Within PBE, Ta3W2Ru5 intermetallic (P2/m) is found to have a unit cell volume of 156.1 Å³, a number of atoms in the cell of 10 and a volume per atom of 15.61 Å³.
LaRhAsO (P4/nmm) was studied in r2SCAN, where its unit cell volume equals 146.1 Å³, its number of formula units Z equals 2 and its volume per atom equals 18.26 Å³.
Within r2SCAN, RbCuAu4 intermetallic (P-6m2) is found to have a unit cell volume of 126.8 Å³ and a number of formula units Z of 1.
HfTiO4 (hafnium titanium oxide) (C2/m) was studied in MACE-MPA-0 (machine-learned potential), where its unit cell volume equals 311.9 Å³ and its number of atoms in the cell equals 24.
RuWO4N (Cc) was studied in r²SCAN+rVV10, where its unit cell volume equals 315.0 Å³ and its number of formula units Z equals 4.
Within r2SCAN, NiMnNp2S5 (Cmc21) is found to have a unit cell volume of 698.0 Å³ and a number of atoms in the cell of 36.
Within r²SCAN+rVV10, BaGdTh2As4 (barium gadolinium thorium arsenide) (Imma) is found to have a unit cell volume (Z = 4) of 916.2 Å³ and a volume per atom of 28.63 Å³.
Within r2SCAN, Cu3BN (P-3m1) is found to have a unit cell volume (Z = 4) of 217.0 Å³ and a volume per atom of 10.85 Å³.
BiTi2O4 (bismuth titanium oxide) (C2/c) was studied in r2SCAN, where its unit cell volume equals 908.3 Å³ and its number of atoms in the cell equals 56.
Mn3Zn2Ga intermetallic (P4/mmm) was studied in PET-OMat-S (machine-learned potential), where its unit cell volume (Z = 1) equals 81.54 Å³.
SrPb2SnCl8 (strontium lead tin chloride) (Pmmm) was studied in r²SCAN+rVV10, where its unit cell volume (Z = 1) equals 333.4 Å³ and its volume per atom equals 27.78 Å³.
Ba7Mg (P4/mmm) was studied in r2SCAN, where its unit cell volume (Z = 1) equals 491.4 Å³.
Ag3Cu2Cl5 (C2/m) was studied in PBEsol, where its unit cell volume (Z = 2) equals 423.4 Å³.
MgPd2Sn intermetallic (Fm-3m) was studied in r2SCAN, where its unit cell volume (Z = 4) equals 268.8 Å³ and its volume per atom equals 16.80 Å³.
RuSi31 (I-43m) was studied in r2SCAN, where its unit cell volume equals 1286 Å³, its number of atoms in the cell equals 64 and its volume per atom equals 20.09 Å³.
Within PET-OMat-S (machine-learned potential), NbV4Ir intermetallic (F-43m) is found to have a unit cell volume of 344.4 Å³ and a number of formula units Z of 4.
RbSbO2 (C2/c) was studied in r2SCAN, where its unit cell volume (16 atoms) equals 336.7 Å³.
fcc La was studied in PBE, where its unit cell volume equals 147.1 Å³ and its number of atoms in the cell equals 4.
Within PET-OMAD-S (machine-learned potential), Mo4O5 (molybdenum oxide) (I4/m) (remark: doubtful: the cell's symmetry or starting geometry may have kept it from a lower structure) is found to have a unit cell volume of 193.1 Å³ and a number of formula units Z of 2.
SnGeTe2 (P4/mmm) was studied in r2SCAN, where its unit cell volume equals 118.1 Å³ and its number of atoms in the cell equals 4.
PtSc2S4 (platinum scandium sulfide) (P-1) was studied in r²SCAN+rVV10, where its unit cell volume (70 atoms) equals 1426 Å³.
Within PET-OMAD-S (machine-learned potential), Sr2CaSbBr3 (P4/mmm) is found to have a unit cell volume (7 atoms) of 244.6 Å³ and a volume per atom of 34.94 Å³.
Sr2NiSi (Pmmn) was studied in r2SCAN, where its unit cell volume equals 215.1 Å³ and its number of formula units Z equals 2.
Within HSE06, BaLaBiZrO6 (R3) is found to have a unit cell volume (hexagonal axes) of 501.7 Å³ and a number of atoms in the cell of 30.
TlPbI3 (thallium lead iodide) (Pm-3m) was studied in MACE-MPA-0+D3(BJ) (machine-learned potential), where its unit cell volume (5 atoms) equals 238.7 Å³ and its volume per atom equals 47.74 Å³.
ScCu4Ga (Cmmm) was studied in r²SCAN+SOC, where its unit cell volume (12 atoms) equals 169.0 Å³ and its volume per atom equals 14.08 Å³.
Ba2Pd4SnGe3 (P-4m2) was studied in r2SCAN, where its unit cell volume equals 218.8 Å³ and its number of atoms in the cell equals 10.
Within r2SCAN, κ-Co3AlC is found to have a unit cell volume (5 atoms) of 51.40 Å³.
Hf3Ni2Ge4 (hafnium nickel germanide) (C2/m) was studied in PET-OMat-S (machine-learned potential), where its unit cell volume (Z = 2) equals 294.8 Å³.
KLi2NbO4 (P63cm) was studied in r²SCANh, where its unit cell volume equals 692.2 Å³ and its number of formula units Z equals 6.
Within PET-OMAD-S (machine-learned potential), ScGe2 (scandium germanide) (Cmcm) is found to have a unit cell volume of 212.8 Å³ and a number of formula units Z of 4.
Within r2SCAN, Er2RhAl4Ge2 (erbium rhodium aluminum germanide) (I4/mmm) is found to have a unit cell volume (Z = 2) of 336.6 Å³.